DFT results

Task: estimate the r²SCAN result for Cu2PtTiZn (P21/m).
Answer: energy above hull (E_hull) 84 meV/atom, cohesive energy (E_coh) 4.31 eV per atom, DOS at the Fermi level 0.39 per eV per atom, band value of the electronic specific heat coefficient 4.60 mJ/(mol K²), crystallographic density D_x 10.66 g cm⁻³ and ΔE_f with SOC -0.383 eV per atom

Q: What does r²SCAN+U give for Ni3Mn2Sb(PO4)6 (P1)?
A: The energy above hull (E_hull) is 118 meV/atom, the DOS at the Fermi level is 0.05 per eV per atom, the band value of the electronic specific heat coefficient is 4.0 mJ/(mol K²), the crystallographic density D_x is 3.77 g cm⁻³ and the ΔE_f with SOC is -2.020 eV per atom.